{"compound": "FeAuZn", "space_group": "P4/nmm", "method": "DFT-r2SCAN", "volume of the unit cell [Å³]": 86.58, "number of formula units Z": 2}
{"compound": "cubic ZrO2", "method": "rigid-ion Morse (force field)", "volume of the conventional unit cell [Å³]": 132.1, "number of formula units Z": 4}
{"compound": "Ca2Ni(CN2)N", "space_group": "Pmmm", "method": "r2SCAN+rVV10", "unit-cell volume (Z = 1) [Å³]": 96.18}
{"compound": "Cr4Mg", "space_group": "I4/m, tetragonal", "method": "DFT-r2SCAN", "volume of the conventional unit cell [Å³]": 124.8, "number of formula units Z": 2}